Calculated properties

marcasite-type ruthenium diphosphide [Pnnm, #58] / r²SCAN+SOC (remark: The undoped crystal's own electrons and holes change the coefficient by 10 μV/K or more up to 10¹⁸ per cm³ at 600 K and up to 10¹⁹ at 900 K, and the second set's often at heavier doping and lower temperature too. Those values hang on the gap, and on giving electrons and holes the same relaxation time. r2SCAN usually makes a gap too narrow. HSE06 gives these bands a gap of 1.05 eV) / undoped electrical conductivity over relaxation time along the a axis at 300 K 2.4e-05 ×10¹⁸ per Ω m s / undoped electrical conductivity over relaxation time along the a axis at 600 K 0.030 ×10¹⁸ per Ω m s / undoped electrical conductivity over relaxation time along the a axis at 900 K 0.42 ×10¹⁸ per Ω m s / σb/τ (undoped, 300 K) 1.9e-05 ×10¹⁸ per Ω m s / σb/τ (undoped, 600 K) 0.025 ×10¹⁸ per Ω m s / σb/τ (undoped, 900 K) 0.35 ×10¹⁸ per Ω m s